Compound & Space group & Case & Functional & Remark & Result \\
\hline
Cd4TeSe3 & R3m & electrons & HSE06 with spin–orbit coupling & - & Seebeck coefficient (1e+18 cm⁻³ doping, 300 K) -213 μV K⁻¹; Seebeck coefficient (1e+19 cm⁻³ doping, 300 K) -72 μV K⁻¹ \\
B2 C2 Lu1 & P4/mbm & holes & HSE06 with spin–orbit coupling & - & Seebeck coefficient (1e+18 cm⁻³ doping, 300 K) -4 μV K⁻¹; Seebeck coefficient (1e+19 cm⁻³ doping, 300 K) -4 μV K⁻¹; Seebeck coefficient (1e+20 cm⁻³ doping, 300 K) -4 μV K⁻¹; Seebeck coefficient (1e+21 cm⁻³ doping, 300 K) -4 μV K⁻¹ \\
Ag1 Ge1 La3 S7 & P6$_{3}$ & holes & r2SCAN with spin–orbit coupling & - & Seebeck coefficient (1e+18 cm⁻³ doping, 300 K) 587 μV K⁻¹; Seebeck coefficient (1e+19 cm⁻³ doping, 300 K) 391 μV K⁻¹; Seebeck coefficient (1e+20 cm⁻³ doping, 300 K) 210 μV K⁻¹; Seebeck coefficient (1e+21 cm⁻³ doping, 300 K) 65 μV K⁻¹ \\
F6 Ga1 Sc1 & Fm-3m & holes & HSE06 with spin–orbit coupling & - & Seebeck coefficient (1e+18 cm⁻³ doping, 300 K) 813 μV K⁻¹; Seebeck coefficient (1e+19 cm⁻³ doping, 300 K) 615 μV K⁻¹; Seebeck coefficient (1e+20 cm⁻³ doping, 300 K) 416 μV K⁻¹; Seebeck coefficient (1e+21 cm⁻³ doping, 300 K) 219 μV K⁻¹ \\
B2 K3 O12 Ta3 & P-62m & electrons & r2SCAN with spin–orbit coupling & - & Seebeck coefficient (1e+18 cm⁻³ doping, 300 K) -440 μV K⁻¹; Seebeck coefficient (1e+19 cm⁻³ doping, 300 K) -248 μV K⁻¹; Seebeck coefficient (1e+20 cm⁻³ doping, 300 K) -96 μV K⁻¹; Seebeck coefficient (1e+21 cm⁻³ doping, 300 K) -33 μV K⁻¹ \\
Ge2 Rh2 Sr1 & I4/mmm & electrons & r2SCAN with spin–orbit coupling & The undoped crystal's own electrons and holes change the coefficient by 10 μV/K or more up to 10²¹ per cm³ at 300 K, up to 10²¹ at 600 K and up to 10²¹ at 900 K, and the second set's often at heavier doping and lower temperature too. Those values hang on the overlap, and on giving electrons and holes the same relaxation time & Seebeck coefficient (1e+18 cm⁻³ doping, 300 K) -1 μV K⁻¹; Seebeck coefficient (1e+19 cm⁻³ doping, 300 K) -1 μV K⁻¹; Seebeck coefficient (1e+20 cm⁻³ doping, 300 K) -1 μV K⁻¹; Seebeck coefficient (1e+21 cm⁻³ doping, 300 K) 0 μV K⁻¹ \\
In2 S1 Se2 & C2/m & holes & r2SCAN with spin–orbit coupling & - & Seebeck coefficient (1e+18 cm⁻³ doping, 300 K) 658 μV K⁻¹; Seebeck coefficient (1e+19 cm⁻³ doping, 300 K) 460 μV K⁻¹; Seebeck coefficient (1e+20 cm⁻³ doping, 300 K) 264 μV K⁻¹; Seebeck coefficient (1e+21 cm⁻³ doping, 300 K) 81 μV K⁻¹ \\
B1 Ba1 Na1 O3 & C2/m & electrons & HSE06 with spin–orbit coupling & - & Seebeck coefficient (1e+18 cm⁻³ doping, 300 K) -424 μV K⁻¹; Seebeck coefficient (1e+19 cm⁻³ doping, 300 K) -232 μV K⁻¹; Seebeck coefficient (1e+20 cm⁻³ doping, 300 K) -79 μV K⁻¹ \\